* BiZr2Se6 [C2/m]: r²SCAN+rVV10 resistivity times mean free path along worst axis 201 ×10⁻¹⁶ Ω m²
* La₅Co₂B₆ [R3̄m]: r²SCAN resistivity times mean free path along worst axis 67.3 ×10⁻¹⁶ Ω m²
* Ba₆AsTe₂I₃ [C2/m]: r²SCAN+rVV10 resistivity times mean free path along worst axis 40.6 ×10⁻¹⁶ Ω m²
* FeNi₅Ir₂ [Pbam]: r²SCAN resistivity times mean free path along worst axis 9.92 ×10⁻¹⁶ Ω m², spin polarisation of current 55 %
* Ti3Ni3Rh [P63/m]: r²SCAN resistivity times mean free path along worst axis 27.7 ×10⁻¹⁶ Ω m²
* Nb₂MoPd [P4/mmm]: r²SCAN resistivity times mean free path along worst axis 9.16 ×10⁻¹⁶ Ω m²
* Zr₃Ti₄ [P6₃/m]: r²SCAN resistivity times mean free path along worst axis 24.9 ×10⁻¹⁶ Ω m²
* La₂Pd₄Pt₂Ge [I4/mmm]: r²SCAN resistivity times mean free path along worst axis 47.3 ×10⁻¹⁶ Ω m²
* Mn₂Pd₄GaSn [R3̄m]: r²SCAN resistivity times mean free path along worst axis 14.1 ×10⁻¹⁶ Ω m², spin polarisation of current 42 %
* Ni2RuRh2 [P-3m1]: r²SCAN resistivity times mean free path along worst axis 12.8 ×10⁻¹⁶ Ω m²
* MnPd₄Bi [C2/m]: r²SCAN resistivity times mean free path along worst axis 18.5 ×10⁻¹⁶ Ω m²
* Hf2VIr3 [R-3m]: r²SCAN resistivity times mean free path along worst axis 13.4 ×10⁻¹⁶ Ω m²